Within r2SCAN+rVV10, rhombohedral AmFrS2 (space group R-3m) is found to have a V/N of 30.9 Å3/atom.

SmMn2Sn2 (space group I4/mmm) was studied in HSE, where its V/N equals 25.6 Å3/atom.